First-principles data

[r²SCAN] tetragonal Ba2Pt3AuIn4 (P-4m2): CIELAB lightness L* = 83, a* = -4, b* (CIELAB color) = 12, chroma C* = 13
[r²SCAN] tetragonal hafnium diphosphide (P4/nmm): CIELAB lightness L* = 80, a* = -6, b* (CIELAB color) = 3, chroma C* = 6
[r²SCAN] hexagonal Eu2PdSi3 (P6/mmm): CIELAB lightness L* = 70, a* = -1, b* (CIELAB color) = 1, chroma C* = 2
[r²SCAN] hexagonal BaPt3Ga2 (P6/mmm): CIELAB lightness L* = 84, a* = 0.00, b* (CIELAB color) = 6, chroma C* = 6
[r²SCAN] Heusler Ru2MnGa: CIELAB lightness L* = 80, a* = 0.00, b* (CIELAB color) = -1, chroma C* = 1
[r²SCAN] tetragonal MoRh5In4 (P4/mmm): CIELAB lightness L* = 78, a* = 0.00, b* (CIELAB color) = 6, chroma C* = 6
[r²SCAN] hexagonal LaHfAu2Ga2 (P-6m2): CIELAB lightness L* = 74, a* = 0.00, b* (CIELAB color) = 2, chroma C* = 2
[r²SCAN] tetragonal Y2Pd3GaAl4 (P-4m2): CIELAB lightness L* = 79, a* = 6, b* (CIELAB color) = 10, chroma C* = 12
[r²SCAN] orthorhombic Ca4Cu4Si3 (Cmcm): CIELAB lightness L* = 79, a* = -2, b* (CIELAB color) = 6, chroma C* = 6
[r²SCAN] rhombohedral SrCu4P2 (R-3m): CIELAB lightness L* = 73, a* = -1, b* (CIELAB color) = 1, chroma C* = 1
[r²SCAN] hexagonal HfZr6Ti2 (P6/mmm): CIELAB lightness L* = 80, a* = 0.00, b* (CIELAB color) = -2, chroma C* = 2
[r²SCAN] Nb3W (Fm-3m): CIELAB lightness L* = 79, a* = 1, b* (CIELAB color) = 0.00, chroma C* = 1
[r²SCAN] cubic LaPd3Rh4O12 (Im-3): CIELAB lightness L* = 66, a* = -3, b* (CIELAB color) = -6, chroma C* = 6
[r²SCAN] tetragonal Ba2PdAg3In4 (P-4m2): CIELAB lightness L* = 86, a* = -3, b* (CIELAB color) = 14, chroma C* = 14
[r²SCAN] rhombohedral Eu2NH (R-3m): CIELAB lightness L* = 45, a* = -3, b* (CIELAB color) = -13, chroma C* = 13
[r²SCAN] orthorhombic Ag3Zn5 (Cmmm): CIELAB lightness L* = 90, a* = 1, b* (CIELAB color) = 1, chroma C* = 1
[r²SCAN] rhombohedral Hf8C5N3 (R-3m): CIELAB lightness L* = 55, a* = 8, b* (CIELAB color) = -6, chroma C* = 10
[r²SCAN] Ta6NbW (Cmmm): CIELAB lightness L* = 72, a* = 3, b* (CIELAB color) = -3, chroma C* = 5
[r²SCAN] Mg2Zn15Al2 (R-3m): CIELAB lightness L* = 92, a* = -1, b* (CIELAB color) = -1, chroma C* = 1
[r²SCAN] Ti3Ir5 (Cmmm): CIELAB lightness L* = 81, a* = -1, b* (CIELAB color) = -2, chroma C* = 2
[r²SCAN] tetragonal TaPt4Zn3 (P4/mmm): CIELAB lightness L* = 81, a* = 0.00, b* (CIELAB color) = 4, chroma C* = 4
[r²SCAN] cubic TiRhIrGa (F-43m): CIELAB lightness L* = 75, a* = 0.00, b* (CIELAB color) = 5, chroma C* = 5
[r²SCAN] SnNb5Se8 (C2/m): CIELAB lightness L* = 72, a* = 1, b* (CIELAB color) = 9, chroma C* = 9
[r²SCAN+U] tetragonal BaTi2Nb2O6 (P4/mmm): CIELAB lightness L* = 69, a* = -3, b* (CIELAB color) = 5, chroma C* = 6
[r²SCAN] Y2MgZrN (P4/mmm): CIELAB lightness L* = 73, a* = -3, b* (CIELAB color) = -3, chroma C* = 4
[r²SCAN] tetragonal LaRh2GeSb (P4/nmm): CIELAB lightness L* = 71, a* = 5, b* (CIELAB color) = -2, chroma C* = 6
[r²SCAN] orthorhombic Sr2MgPt (Cmcm): CIELAB lightness L* = 77, a* = 6, b* (CIELAB color) = 7, chroma C* = 9
[r²SCAN] tetragonal MnPd3 (I4/mmm): CIELAB lightness L* = 82, a* = -1, b* (CIELAB color) = -1, chroma C* = 1
[r²SCAN] orthorhombic Fe3Co2Ni3 (Immm): CIELAB lightness L* = 83, a* = -1, b* (CIELAB color) = 3, chroma C* = 3
[r²SCAN] tetragonal RuIr5 (P4/mmm): CIELAB lightness L* = 89, a* = 1, b* (CIELAB color) = 0.00, chroma C* = 1
[r²SCAN] monoclinic Y2AgGa2 (C2/m): CIELAB lightness L* = 73, a* = 4, b* (CIELAB color) = 7, chroma C* = 8
[r²SCAN] orthorhombic Sc2MgRh2 (Immm): CIELAB lightness L* = 76, a* = 1, b* (CIELAB color) = 1, chroma C* = 2